Simulation summary

Crystal & Symmetry & System & Theory & Result & measured \\
\hline
Bi$_2$Ni & Fm-3m & - & r²SCAN+rVV10 & crystal density 11.10 g/cm3; energy relative to the most stable decomposition products 89 meV/atom; crystal binding energy relative to isolated atoms 3.25 eV/atom; density of states at the Fermi level 0.38 per eV per atom & - \\
Th3Ru & Cmcm & - & DFT-r2SCAN & crystal density 11.93 g/cm3; energy relative to the most stable decomposition products 24 meV/atom; crystal binding energy relative to isolated atoms 6.36 eV/atom; density of states at the Fermi level 1.09 per eV per atom & - \\
ilmenite-type TiNiO$_3$ & - & - & DFT-r2SCAN & crystal density 5.13 g/cm3; energy relative to the most stable decomposition products -13 meV/atom; crystal binding energy relative to isolated atoms 6.05 eV/atom & density 5.08 g/cm³ \\
InLi$_4$SbO$_6$ & C2 & - & DFT-r2SCAN & crystal density 4.98 g/cm3; energy relative to the most stable decomposition products -5 meV/atom; crystal binding energy relative to isolated atoms 4.36 eV/atom & - \\
B2SeS & R3m & - & DFT-r2SCAN & crystal density 3.49 g/cm3; crystal binding energy relative to isolated atoms 4.78 eV/atom & - \\
H3O7UP & P21, No. 4 & - & r²SCAN+rVV10 & crystal density 4.19 g/cm3; energy relative to the most stable decomposition products -22 meV/atom; crystal binding energy relative to isolated atoms 5.24 eV/atom & - \\
In$_4$Pt$_2$Li & P4/mmm & - & DFT-r2SCAN & crystal density 10.48 g/cm3; energy relative to the most stable decomposition products 8 meV/atom; crystal binding energy relative to isolated atoms 3.83 eV/atom; density of states at the Fermi level 0.28 per eV per atom & - \\
BiNaTe$_2$ & R-3m & - & DFT-PBEsol & crystal density 6.306 g/cm3; average nearest-neighbour interatomic distance 3.153 angstrom; lattice parameter along the a axis 4.437 angstrom; c 22.58 angstrom; mean bond length between the Na site and its 6 nearest neighbours 3.232 angstrom & - \\
BeNb & Pm-3m & ISPIN = 1 & DFT-r2SCAN & crystal density 6.28 g/cm3; density of states at the Fermi level 0.713 per eV per atom & - \\
CuSr$_2$Si$_3$ & P6/mmm & - & DFT-r2SCAN & crystal density 3.96 g/cm3; crystal binding energy relative to isolated atoms 4.12 eV/atom; density of states at the Fermi level 0.26 per eV per atom & - \\
Mn2RuP2 & P42/nmc & - & DFT-r2SCAN & crystal density 6.79 g/cm3; energy relative to the most stable decomposition products 68 meV/atom; crystal binding energy relative to isolated atoms 4.46 eV/atom; density of states at the Fermi level 0.16 per eV per atom & - \\
ReTiSr$_2$O$_6$ & Fm-3m & - & r²SCAN+U & crystal density 6.84 g/cm3; density of states at the Fermi level 0.08 per eV per atom & - \\
Ruddlesden-Popper ZrSr$_2$O$_4$ & I4/mmm & - & r²SCAN+rVV10 & crystal density 5.11 g/cm3; energy relative to the most stable decomposition products 39 meV/atom; crystal binding energy relative to isolated atoms 6.48 eV/atom & - \\
Be$_2$Pd$_2$Y & I4/mmm & - & DFT-r2SCAN & crystal density 7.04 g/cm3; crystal binding energy relative to isolated atoms 4.58 eV/atom; density of states at the Fermi level 0.46 per eV per atom & - \\
In$_2$Si$_2$O$_7$ & C2/m & - & DFT-r2SCAN & crystal density 5.01 g/cm3; energy relative to the most stable decomposition products -21 meV/atom; crystal binding energy relative to isolated atoms 5.60 eV/atom & density 5112 kg/m³ \\
Rb2Sn2Po7 & P4/mbm & - & r²SCAN+rVV10 & crystal density 6.65 g/cm3; crystal binding energy relative to isolated atoms 2.70 eV/atom & - \\
GaRhMn$_6$ & P4/mmm & - & DFT-r2SCAN & crystal density 7.27 g/cm3; crystal binding energy relative to isolated atoms 3.69 eV/atom; density of states at the Fermi level 0.58 per eV per atom & - \\
RuAlCaO$_5$ & C2/c & - & DFT-r2SCAN & crystal density 4.31 g/cm3; energy relative to the most stable decomposition products 9 meV/atom; crystal binding energy relative to isolated atoms 5.65 eV/atom & - \\
K$_2$BrClF$_2$ & Cmcm & - & r²SCAN+rVV10 & crystal density 2.14 g/cm3; energy relative to the most stable decomposition products 73 meV/atom & - \\
NiCs$_2$O$_3$ & P-1 & - & r²SCAN+U & crystal density 4.76 g/cm3; energy relative to the most stable decomposition products 72 meV/atom & - \\
In$_2$Se$_3$ & P31m & - & DFT-r2SCAN & crystal density 5.13 g/cm3; energy relative to the most stable decomposition products 68 meV/atom; crystal binding energy relative to isolated atoms 3.10 eV/atom & In2Se3 (phase not stated): density 5.67 g/cm³ (300 K), cohesive energy 3.05 eV per atom (heats of formation) \\
Sc$_2$C & P-3m1 & - & DFT-r2SCAN & crystal density 3.12 g/cm3; density of states at the Fermi level 0.68 per eV per atom & - \\
BeIrV & Pnma & - & DFT-r2SCAN & crystal density 11.91 g/cm3; energy relative to the most stable decomposition products 79 meV/atom; crystal binding energy relative to isolated atoms 5.72 eV/atom; density of states at the Fermi level 0.55 per eV per atom & - \\
AlCoTh & C2/m & - & DFT-r2SCAN & crystal density 9.01 g/cm3; crystal binding energy relative to isolated atoms 5.18 eV/atom; density of states at the Fermi level 0.43 per eV per atom & - \\